orthorhombic V9Ga2Sn [No. 47]; DFT (r2SCAN); N(E_F): 0.87 per eV per atom
hexagonal Y2Ir7B3 [No. 191]; DFT (r2SCAN); Re ε_r at 633 nm wavelength: 6.1; imaginary permittivity ε″ at 633 nm: 25
AlN [Fm-3m], Ti on Al's site, in the growth that favours it most; r2SCAN with HSE06 band edges; E_f(q = +1, E_F = E_VBM): -1.05 eV; E_f(q = 0, E_F = E_VBM): 1.81 eV; E_f(q = -1, E_F = E_VBM): 5.87 eV; E_f(q = -2, E_F = E_VBM): 11.03 eV; E_f(q = -3, E_F = E_VBM): 17.81 eV
cubic Cu3V4O12 [No. 204]; r2SCAN+U; 3d orbital population per Cu atom (occupied states): 9.3; occupied Cu 3d band center relative to the Fermi level: -3.80 eV; 3d orbital population per V atom (occupied states): 2.9; occupied V 3d band center relative to the Fermi level: -4.38 eV; 2p orbital population per O atom (occupied states): 4.9; occupied O 2p band center relative to the Fermi level: -4.17 eV
C12H16Br4CuN2 [P-1]; r2SCAN+rVV10; 2p orbital population per N atom (occupied states): 3.4; VBM-referenced center of mass of the occupied N 2p partial DOS: -7.42 eV; 1s orbital population per H atom (occupied states): 0.6; VBM-referenced center of mass of the occupied H 1s partial DOS: -6.18 eV; 3d orbital population per Cu atom (occupied states): 9.4; VBM-referenced center of mass of the occupied Cu 3d partial DOS: -1.92 eV
monoclinic TlAcI4 [No. 12]; r2SCAN+rVV10; DOS effective mass m*_DOS (holes): 2.1 m_0; N_V (300 K): 7.7e+19 cm^-3; energy separation between the two highest valence bands: 0.50 eV
monoclinic SrYF5 [No. 15]; DFT (r2SCAN); elastic tensor component C44: 29.6 GPa; elastic tensor component C55: 56.7 GPa; elastic tensor component C66: 22.0 GPa; elastic tensor component C15: 13.8 GPa; elastic tensor component C25: 11.7 GPa; elastic tensor component C35: 10.2 GPa
Ta2O5 (100) with a Ba3MgNb2O9 (0001) overlayer; r2SCAN+rVV10; separation work: 1.40 J/m2; smallest cross-interface atomic separation: 1.89 Å; interface dipole: -2.73 eV